Calculated properties

Calculations on C12H10Cl2N2S2 [Cc, no. 9] with HSE06 hybrid DFT yield a calculated band gap of 3.38 eV.